Within r2SCAN meta-GGA, Be2CuP2N5 [C222_1, orthorhombic] is found to have a heat of formation of -0.71 eV/atom. Cu2BiNaF8 [I422, tetragonal] was studied in r2SCAN meta-GGA, where its heat of formation equals -2.31 eV/atom.